When antifluorite Mg2Si ((001) in-plane biaxial strain of -1%) is calculated with PBEsol, the lowest optical phonon at the zone centre (negative if imaginary) is 255.3 cm⁻¹.
We ran r²SCAN on Ni4GaGe3 (space group Pmc21) and found that its calculated band gap is 0.00 eV.
We ran N12 on silicon replacing nitrogen (SiN) (site 2 of 3) in Zn3MoN4 (space group Pmn2_1) (substituted fraction x = 1/16) and found that its calculated gap between filled and empty levels is 0.042 eV.
We ran PBEsol on LaHgAsO (space group P4/nmm) and found that its formation energy is -1.71 eV per atom.